{"compound": "copper iron sulfide (Cu3FeS4)", "space_group": "I-42m", "system": "(101) facet, top layer half a plane of Cu, then S, Cu, S and Fe", "method": "r²SCAN", "mean in-plane tensile surface stress [N/m]": -0.1}
{"compound": "yttrium ruthenium boride (YRuB2)", "space_group": "Pnma", "system": "(100) facet, top layer Y, then 2 B", "method": "r²SCAN", "mean in-plane tensile surface stress [N/m]": 1.6}
{"compound": "Ba3Ir(CN)3(10-10) slab", "space_group": "P63/m", "system": "top layer N, then Ba", "method": "r²SCAN", "mean in-plane tensile surface stress [N/m]": 0.4}
{"compound": "barium copper iridium oxide (Ba2Cu2IrO6)", "space_group": "R-3m", "system": "(01-12) facet, top layer BaO, then Cu", "method": "r²SCAN", "mean in-plane tensile surface stress [N/m]": 0.0}
{"compound": "barium silicide (Ba3Si4)", "space_group": "P42/mnm", "system": "(100) facet, top layer half a plane of Ba, then Si", "method": "r²SCAN", "remark": "The ionisation energy lies outside the usual range, so it may be wrong", "mean in-plane tensile surface stress [N/m]": 0.4}
{"compound": "θ-CuAl2(100) slab", "space_group": "I4/mcm", "system": "top layer half a plane of Cu, then Al", "method": "r²SCAN", "mean in-plane tensile surface stress [N/m]": 0.2}
{"compound": "BaMn3(PO4)3(110) slab", "space_group": "Imma", "system": "top layer half a plane of Mn, then O", "method": "r²SCAN", "mean in-plane tensile surface stress [N/m]": 0.5}